intermetallic Sc5Al2Bi2 in Cmce; r²SCAN; zz component of the Al electric-field-gradient tensor in its principal axis system: 1.05 ×10²¹ V/m²; EFG asymmetry parameter η at the Al site: 0.44; Al quadrupolar coupling magnitude: 3.73 MHz; highest Al NQR frequency: 1.08 MHz; zz component of the Bi electric-field-gradient tensor in its principal axis system: 4.98 ×10²¹ V/m²; EFG asymmetry parameter η at the Bi site: 0.00
strontium lanthanum germanide SrLaGe2 in Pmc21; r²SCAN; zz component of the Sr electric-field-gradient tensor in its principal axis system: 2.26 ×10²¹ V/m²; EFG asymmetry parameter η at the Sr site: 0.27; Sr quadrupolar coupling magnitude: 16.6 MHz; highest Sr NQR frequency: 2.76 MHz; zz component of the La electric-field-gradient tensor in its principal axis system: 8.82 ×10²¹ V/m²; EFG asymmetry parameter η at the La site: 0.22
strontium lanthanum scandium selenide Sr3La3ScSe8 in R-3m; r2SCAN+rVV10; zz component of the Sr electric-field-gradient tensor in its principal axis system: -1.79 ×10²¹ V/m²; EFG asymmetry parameter η at the Sr site: 0.86; Sr quadrupolar coupling magnitude: 13.2 MHz; highest Sr NQR frequency: 2.06 MHz; zz component of the La electric-field-gradient tensor in its principal axis system: -3.46 ×10²¹ V/m²; EFG asymmetry parameter η at the La site: 0.39
Sr2SeBr2 in R-3m; r2SCAN+rVV10; zz component of the Sr electric-field-gradient tensor in its principal axis system: 1.35 ×10²¹ V/m²; EFG asymmetry parameter η at the Sr site: 0.00; Sr quadrupolar coupling magnitude: 9.99 MHz; highest Sr NQR frequency: 1.66 MHz; zz component of the Se electric-field-gradient tensor in its principal axis system: -1.33 ×10²¹ V/m²; EFG asymmetry parameter η at the Se site: 0.00
FrKNaSb in P-3m1; r2SCAN+rVV10; zz component of the Fr electric-field-gradient tensor in its principal axis system: 0.055 ×10²¹ V/m²; EFG asymmetry parameter η at the Fr site: 0.00; zz component of the K electric-field-gradient tensor in its principal axis system: -0.64 ×10²¹ V/m²; EFG asymmetry parameter η at the K site: 0.00; K quadrupolar coupling magnitude: 0.927 MHz; highest K NQR frequency: 0.463 MHz
Na2HfGeSe4 in P2/m; r²SCAN; zz component of the Hf electric-field-gradient tensor in its principal axis system: -14.7 ×10²¹ V/m²; EFG asymmetry parameter η at the Hf site: 0.12; Hf quadrupolar coupling magnitude: 1198 MHz; highest Hf NQR frequency: 256 MHz; zz component of the Ge electric-field-gradient tensor in its principal axis system: 1.95 ×10²¹ V/m²; EFG asymmetry parameter η at the Ge site: 0.02
calcium europium zirconium oxide Ca3EuZr4O12 in Pm; r²SCAN; zz component of the Eu electric-field-gradient tensor in its principal axis system: -10.2 ×10²¹ V/m²; EFG asymmetry parameter η at the Eu site: 0.08; Eu quadrupolar coupling magnitude: 223 MHz; highest Eu NQR frequency: 66.7 MHz
copper palladium oxide CuPd2O5 in C2/c; r2SCAN+U; zz component of the Cu electric-field-gradient tensor in its principal axis system: 8.55 ×10²¹ V/m²; EFG asymmetry parameter η at the Cu site: 0.95; Cu quadrupolar coupling magnitude: 45.5 MHz; highest Cu NQR frequency: 25.9 MHz
NaY(SeO3)2 in Pna21; r²SCAN; zz component of the Na electric-field-gradient tensor in its principal axis system: 1.02 ×10²¹ V/m²; EFG asymmetry parameter η at the Na site: 0.69; Na quadrupolar coupling magnitude: 2.57 MHz; highest Na NQR frequency: 1.38 MHz; zz component of the Y electric-field-gradient tensor in its principal axis system: -3.77 ×10²¹ V/m²; EFG asymmetry parameter η at the Y site: 0.93
aluminum americium tantalum oxide AlAmTaO5 in C2/c; r²SCAN; zz component of the Al electric-field-gradient tensor in its principal axis system: 0.60 ×10²¹ V/m²; EFG asymmetry parameter η at the Al site: 0.81; Al quadrupolar coupling magnitude: 2.14 MHz; highest Al NQR frequency: 0.585 MHz; zz component of the Ta electric-field-gradient tensor in its principal axis system: 18.5 ×10²¹ V/m²; EFG asymmetry parameter η at the Ta site: 0.60
KAgZnSe2 in Cmme; r2SCAN+rVV10; zz component of the K electric-field-gradient tensor in its principal axis system: -0.83 ×10²¹ V/m²; EFG asymmetry parameter η at the K site: 0.87; K quadrupolar coupling magnitude: 1.21 MHz; highest K NQR frequency: 0.678 MHz; zz component of the Ag electric-field-gradient tensor in its principal axis system: -20.0 ×10²¹ V/m²; EFG asymmetry parameter η at the Ag site: 0.41
PtBi2Te in Pnma; r2SCAN+rVV10; zz component of the Bi electric-field-gradient tensor in its principal axis system: 50.7 ×10²¹ V/m²; EFG asymmetry parameter η at the Bi site: 0.19; Bi quadrupolar coupling magnitude: 517 MHz; highest Bi NQR frequency: 85.9 MHz; EFG asymmetry parameter η at the Te site: 0.98
barium strontium bismuth sulfide Ba2Sr2Bi2S in I4/mmm; r2SCAN+rVV10; zz component of the S electric-field-gradient tensor in its principal axis system: 3.26 ×10²¹ V/m²; EFG asymmetry parameter η at the S site: 0.00; S quadrupolar coupling magnitude: 5.47 MHz; highest S NQR frequency: 2.74 MHz
silver titanium tin sulfide Ag2TiSnS4 in Pmn21; r²SCAN; zz component of the Ag electric-field-gradient tensor in its principal axis system: 3.60 ×10²¹ V/m²; EFG asymmetry parameter η at the Ag site: 0.88; zz component of the Ti electric-field-gradient tensor in its principal axis system: 1.43 ×10²¹ V/m²; EFG asymmetry parameter η at the Ti site: 0.09; Ti quadrupolar coupling magnitude: 8.56 MHz; highest Ti NQR frequency: 1.83 MHz
Cs(HF)(H2PO4) in Pbca; r²SCAN; zz component of the Cs electric-field-gradient tensor in its principal axis system: 7.48 ×10²¹ V/m²; EFG asymmetry parameter η at the Cs site: 0.24; Cs quadrupolar coupling magnitude: 0.620 MHz; highest Cs NQR frequency: 0.132 MHz; zz component of the P electric-field-gradient tensor in its principal axis system: -2.80 ×10²¹ V/m²; EFG asymmetry parameter η at the P site: 0.95
Gd6CrSi2S14 in P1; r²SCAN; zz component of the Cr electric-field-gradient tensor in its principal axis system: -6.02 ×10²¹ V/m²; EFG asymmetry parameter η at the Cr site: 0.09; Cr quadrupolar coupling magnitude: 21.8 MHz; highest Cr NQR frequency: 10.9 MHz
intermetallic Mg5Rh4Ag in P4/mmm; r²SCAN; zz component of the Ag electric-field-gradient tensor in its principal axis system: -5.66 ×10²¹ V/m²; EFG asymmetry parameter η at the Ag site: 0.00
strontium zinc gallium germanide SrZnGaGe2 in I-4m2; r²SCAN; zz component of the Ge electric-field-gradient tensor in its principal axis system: -5.73 ×10²¹ V/m²; EFG asymmetry parameter η at the Ge site: 0.56; Ge quadrupolar coupling magnitude: 27.1 MHz; highest Ge NQR frequency: 4.41 MHz
intermetallic ZrAuSn2 in P4/nmm; r²SCAN; zz component of the Zr electric-field-gradient tensor in its principal axis system: -1.83 ×10²¹ V/m²; EFG asymmetry parameter η at the Zr site: 0.00; Zr quadrupolar coupling magnitude: 7.80 MHz; highest Zr NQR frequency: 2.34 MHz
cesium thorium bromide CsThBr5 in C2/c; r2SCAN+rVV10; zz component of the Cs electric-field-gradient tensor in its principal axis system: -3.41 ×10²¹ V/m²; EFG asymmetry parameter η at the Cs site: 0.49; Cs quadrupolar coupling magnitude: 0.283 MHz; highest Cs NQR frequency: 0.059 MHz; zz component of the Th electric-field-gradient tensor in its principal axis system: 43.7 ×10²¹ V/m²; EFG asymmetry parameter η at the Th site: 0.31
BaSrGaGeN in P21/m; r2SCAN+rVV10; zz component of the Ba electric-field-gradient tensor in its principal axis system: 4.58 ×10²¹ V/m²; EFG asymmetry parameter η at the Ba site: 0.50; Ba quadrupolar coupling magnitude: 26.1 MHz; highest Ba NQR frequency: 13.6 MHz; zz component of the Sr electric-field-gradient tensor in its principal axis system: 5.09 ×10²¹ V/m²; EFG asymmetry parameter η at the Sr site: 0.48
LaHfIr2Al in I-4m2; r²SCAN; zz component of the Al electric-field-gradient tensor in its principal axis system: 0.32 ×10²¹ V/m²; EFG asymmetry parameter η at the Al site: 0.00; Al quadrupolar coupling magnitude: 1.13 MHz; highest Al NQR frequency: 0.338 MHz
bismuth gallium aluminum sulfide BiGa2AlS6 in C2/c; r²SCAN; zz component of the Bi electric-field-gradient tensor in its principal axis system: -10.0 ×10²¹ V/m²; EFG asymmetry parameter η at the Bi site: 0.15; Bi quadrupolar coupling magnitude: 102 MHz; highest Bi NQR frequency: 17.0 MHz; zz component of the Ga electric-field-gradient tensor in its principal axis system: -9.11 ×10²¹ V/m²; EFG asymmetry parameter η at the Ga site: 0.87
thallium scandium tin bromide TlScSn2Br8 in P-1; r2SCAN+rVV10; zz component of the Tl electric-field-gradient tensor in its principal axis system: -11.8 ×10²¹ V/m²; EFG asymmetry parameter η at the Tl site: 0.68; zz component of the Sc electric-field-gradient tensor in its principal axis system: 2.06 ×10²¹ V/m²; EFG asymmetry parameter η at the Sc site: 0.27; Sc quadrupolar coupling magnitude: 10.9 MHz; highest Sc NQR frequency: 2.33 MHz